First-principles data

Task: estimate the DFT-HSE06 result for CoPS in P21/c.
Answer: shortest distance between cobalt and a neighbouring atom 2.212 Å